Computed values

Li2SbAsS4 (space group Imma) by r²SCAN shifted to the HSE06 gap => calculated E_onset − E_g 0.41 eV, direct absorption onset at α = 10 μm⁻¹ 2.46 eV, direct contribution to the absorption coefficient at 589 nm 4.7 per μm, η_max of an ideal 0.5 μm thick solar cell (direct transitions only) 16.3 %
Sc2Te3 (space group Fddd) by r²SCAN+rVV10 shifted to the HSE06 gap => calculated E_onset − E_g 0.90 eV, direct absorption onset at α = 10 μm⁻¹ 1.86 eV, direct contribution to the absorption coefficient at 589 nm 24 per μm, η_max of an ideal 0.5 μm thick solar cell (direct transitions only) 8.5 %
TlMnSnBr6 (space group P312) by r²SCAN+U+rVV10 shifted to the HSE06 gap => calculated E_onset − E_g 0.09 eV, direct absorption onset at α = 10 μm⁻¹ 0.90 eV, direct contribution to the absorption coefficient at 589 nm 1.5 per μm, η_max of an ideal 0.5 μm thick solar cell (direct transitions only) 10.7 %
Lu2Br3 (space group C2/m) by r²SCAN+rVV10 shifted to the HSE06 gap => calculated E_onset − E_g 0.35 eV, direct absorption onset at α = 10 μm⁻¹ 1.95 eV, direct contribution to the absorption coefficient at 589 nm 17 per μm, η_max of an ideal 0.5 μm thick solar cell (direct transitions only) 22.4 %
FrSb2S4 (space group P-1) by r²SCAN+rVV10 shifted to the HSE06 gap => calculated E_onset − E_g 0.47 eV, direct absorption onset at α = 10 μm⁻¹ 2.75 eV, direct contribution to the absorption coefficient at 589 nm 0.00 per μm, η_max of an ideal 0.5 μm thick solar cell (direct transitions only) 11.0 %
BiMg3Sb (space group P-1) by r²SCAN shifted to the HSE06 gap with spin–orbit coupling => calculated E_onset − E_g 0.36 eV, direct absorption onset at α = 10 μm⁻¹ 2.19 eV, direct contribution to the absorption coefficient at 589 nm 7.2 per μm, η_max of an ideal 0.5 μm thick solar cell (direct transitions only) 22.3 %
LaPaV2O8 (space group I-4) by r²SCAN shifted to the HSE06 gap => calculated E_onset − E_g 0.05 eV, direct absorption onset at α = 10 μm⁻¹ 1.60 eV, direct contribution to the absorption coefficient at 589 nm 16 per μm, η_max of an ideal 0.5 μm thick solar cell (direct transitions only) 28.6 %
AgHfB2O6 (space group C2/c) by r²SCAN shifted to the HSE06 gap => calculated E_onset − E_g 0.07 eV, direct absorption onset at α = 10 μm⁻¹ 1.90 eV, η_max of an ideal 0.5 μm thick solar cell (direct transitions only) 23.7 %